Simulation summary

| Compound | Symmetry | Case | Functional | Computed band gap [eV] | experiment |
|---|---|---|---|---|---|
| CuAu-ordered GaP0.5As0.5 | - | - | HSE06 | 1.89 | GaP0.5As0.5 (alloy, F-43m): band gap 2.05 eV |
| RbAg3Te2 | C2/m | - | HSE06 | 0.95 | - |
| Mg3Pd3SnSb2 | I-4m2 | - | GGA-PBEsol | 0.00 | - |
| ThZr2H7 | I4_1md | - | r²SCAN | 0.00 | - |
| ordered Si0.5Ge0.5 | P-3m1 | uniaxially strained by +1.2% along [0001] | PBE0@PBE | 1.26 | Si0.5Ge0.5 (alloy, amorphous): optical gap 1.43 eV (film, hydrogenated a-Si,Ge:H, about 50 at.% Ge, magnetron sputtered, Tauc plot) |
| ordered SnSe0.5Te0.5 | P4/mmm | +2.25% equibiaxial strain in (100), other strain components zero | WC | 0.00 | - |
| ScAlAc2O6 | Fm-3m | - | GGA-PBE | 3.84 | - |
| hexagonal La2O3 | P-3m1 | - | TPSS | 3.98 | band gap 5.5 eV |